Simulation summary

- AlIn₂P₃ [Cmcm]: MACE-MPA-0 (machine-learned potential) unit cell volume (24 atoms) 468.8 Å³